Calculated properties

With r²SCAN, we obtain for LaMgAg₄In₂ in R3̄m (remark: metallic, and in good metals electrons carry most of the heat) a B/G ratio of 3.15, a speed of sound (longitudinal) of 3.56 km s⁻¹, a shear wave velocity of 1.68 km s⁻¹, a Debye sound velocity v_D of 1.89 km s⁻¹, a Debye temperature (Θ_D) of 202 K and a minimum lattice thermal conductivity of 0.49 W m-1 K-1.
Calculations on Ti₂Pd₂GaAl in P6̄m2 with r²SCAN (remark: metallic, and in good metals electrons carry most of the heat) yield a B/G ratio of 2.64, a speed of sound (longitudinal) of 5.49 km s⁻¹, a shear wave velocity of 2.76 km s⁻¹, a Debye sound velocity v_D of 3.09 km s⁻¹, a Debye temperature (Θ_D) of 371 K and a minimum lattice thermal conductivity of 0.99 W m-1 K-1.
Calculations on RbCaBr₂Cl in P4/mbm with r2SCAN+rVV10 yield a B/G ratio of 2.17, a speed of sound (longitudinal) of 3.58 km s⁻¹, a shear wave velocity of 1.91 km s⁻¹, a Debye sound velocity v_D of 2.14 km s⁻¹, a Debye temperature (Θ_D) of 198 K and a minimum lattice thermal conductivity of 0.40 W m-1 K-1.
Calculations on Cr₂Rh₃Ir₄ in C2/m with r²SCAN (remark: metallic, and in good metals electrons carry most of the heat) yield a B/G ratio of 1.60, a speed of sound (longitudinal) of 5.69 km s⁻¹, a shear wave velocity of 3.32 km s⁻¹, a Debye sound velocity v_D of 3.68 km s⁻¹, a Debye temperature (Θ_D) of 458 K and a minimum lattice thermal conductivity of 1.2 W m-1 K-1.
With r²SCAN, we obtain for Pd₇Au₂ in P3̄1m (remark: metallic, and in good metals electrons carry most of the heat) a B/G ratio of 3.55, a speed of sound (longitudinal) of 4.24 km s⁻¹, a shear wave velocity of 1.92 km s⁻¹, a Debye sound velocity v_D of 2.16 km s⁻¹, a Debye temperature (Θ_D) of 258 K and a minimum lattice thermal conductivity of 0.72 W m-1 K-1.
With r²SCAN, we obtain for UReB3 in P63/mmc (remark: metallic, and in good metals electrons carry most of the heat) a B/G ratio of 1.28, a speed of sound (longitudinal) of 6.18 km s⁻¹, a shear wave velocity of 3.82 km s⁻¹, a Debye sound velocity v_D of 4.21 km s⁻¹, a Debye temperature (Θ_D) of 558 K and a minimum lattice thermal conductivity of 1.5 W m-1 K-1.
With r²SCAN, we obtain for ScMgPt₂ in P4/mmm (remark: metallic, and in good metals electrons carry most of the heat) a B/G ratio of 2.88, a speed of sound (longitudinal) of 4.27 km s⁻¹, a shear wave velocity of 2.08 km s⁻¹, a Debye sound velocity v_D of 2.34 km s⁻¹, a Debye temperature (Θ_D) of 273 K and a minimum lattice thermal conductivity of 0.72 W m-1 K-1.
Calculations on 3R-Pr₅Ni₁₉ with r²SCAN (remark: metallic, and in good metals electrons carry most of the heat) yield a B/G ratio of 2.46, a speed of sound (longitudinal) of 4.97 km s⁻¹, a shear wave velocity of 2.55 km s⁻¹, a Debye sound velocity v_D of 2.86 km s⁻¹, a Debye temperature (Θ_D) of 350 K and a minimum lattice thermal conductivity of 0.95 W m-1 K-1.
With r²SCAN, we obtain for Y₂NbRh₃ in R3̄m (remark: metallic, and in good metals electrons carry most of the heat) a B/G ratio of 2.51, a speed of sound (longitudinal) of 5.13 km s⁻¹, a shear wave velocity of 2.62 km s⁻¹, a Debye sound velocity v_D of 2.93 km s⁻¹, a Debye temperature (Θ_D) of 329 K and a minimum lattice thermal conductivity of 0.82 W m-1 K-1.
With r²SCAN, we obtain for Sc₄Pt₅Ag in P4/mmm (remark: metallic, and in good metals electrons carry most of the heat) a B/G ratio of 2.84, a speed of sound (longitudinal) of 4.33 km s⁻¹, a shear wave velocity of 2.12 km s⁻¹, a Debye sound velocity v_D of 2.38 km s⁻¹, a Debye temperature (Θ_D) of 274 K and a minimum lattice thermal conductivity of 0.71 W m-1 K-1.
With r²SCAN, we obtain for RhCu2Au in P4/mmm (remark: metallic, and in good metals electrons carry most of the heat) a B/G ratio of 4.51, a speed of sound (longitudinal) of 4.23 km s⁻¹, a shear wave velocity of 1.75 km s⁻¹, a Debye sound velocity v_D of 1.98 km s⁻¹, a Debye temperature (Θ_D) of 247 K and a minimum lattice thermal conductivity of 0.76 W m-1 K-1.
Calculations on CIPS (copper indium phosphorus sulfide) in Cc with r2SCAN+rVV10 yield a B/G ratio of 1.65, a speed of sound (longitudinal) of 4.26 km s⁻¹, a shear wave velocity of 2.47 km s⁻¹, a Debye sound velocity v_D of 2.74 km s⁻¹, a Debye temperature (Θ_D) of 295 K and a minimum lattice thermal conductivity of 0.67 W m-1 K-1.
With r²SCAN, we obtain for Ca₂Cu₂Sn in Immm (remark: metallic, and in good metals electrons carry most of the heat) a B/G ratio of 1.93, a speed of sound (longitudinal) of 4.43 km s⁻¹, a shear wave velocity of 2.45 km s⁻¹, a Debye sound velocity v_D of 2.73 km s⁻¹, a Debye temperature (Θ_D) of 291 K and a minimum lattice thermal conductivity of 0.66 W m-1 K-1.
Calculations on Sm₂Rh₃Ge₅ in Ibam with r²SCAN (remark: metallic, and in good metals electrons carry most of the heat) yield a B/G ratio of 2.64, a speed of sound (longitudinal) of 4.75 km s⁻¹, a shear wave velocity of 2.38 km s⁻¹, a Debye sound velocity v_D of 2.67 km s⁻¹, a Debye temperature (Θ_D) of 303 K and a minimum lattice thermal conductivity of 0.77 W m-1 K-1.
Calculations on DyIrSi in Pnma with r²SCAN (remark: metallic, and in good metals electrons carry most of the heat) yield a B/G ratio of 1.98, a speed of sound (longitudinal) of 4.67 km s⁻¹, a shear wave velocity of 2.57 km s⁻¹, a Debye sound velocity v_D of 2.86 km s⁻¹, a Debye temperature (Θ_D) of 326 K and a minimum lattice thermal conductivity of 0.80 W m-1 K-1.
With r²SCAN, we obtain for LaNb₂Ir₂ in I4/mmm (remark: metallic, and in good metals electrons carry most of the heat) a B/G ratio of 2.89, a speed of sound (longitudinal) of 4.51 km s⁻¹, a shear wave velocity of 2.20 km s⁻¹, a Debye sound velocity v_D of 2.47 km s⁻¹, a Debye temperature (Θ_D) of 265 K and a minimum lattice thermal conductivity of 0.65 W m-1 K-1.